Computed values

Formula & Symmetry & Functional & Result & measured \\
\hline
hexagonal lanthanum(III) fluoride & P63/mmc & GW (G0W0 from r2SCAN) & computed energy band gap 11.31 eV & LaF3 (P-3c1): band gap = 10.0 eV (approximate) \\
orthorhombic Sr4FeOsO8 & Cmmm & r2SCAN+U & principal EFG component Vzz at the Fe site -4.81 ×10²¹ V/m²; electric field gradient asymmetry η at the iron nucleus 0.03 & - \\